r²SCAN+rVV10 gives orthorhombic S3SeSnZr (Pmn2_1) a me* of 0.53 m₀.